When ordered Mg0.5Zn0.5Te (space group Pmn2_1, orthorhombic) (temp. 300 K) is calculated with r2SCAN+rVV10, the median free path (heat carriers) is 180 nm, the median speed (heat carriers) is 1.8 km/s and the median lifetime (heat carriers) is 100 ps.